Within HSE06, Sr on Hf's site next to Zr on Hf's site in monoclinic HfO2 [P21/c] (remark: the host may rearrange around Sr_Hf–Zr_Hf(+2)) is found to have a net spin moment (charge +2) of 2 μB.